First-principles data

We ran r2SCAN+rVV10 on rubidium auride (RbAu) (#221) and found that its total spin moment is 0.00 μB/formula unit.
We ran r2SCAN+rVV10 on FeZnBi2Te5 (#2) and found that its total spin moment is 0.00 μB/formula unit.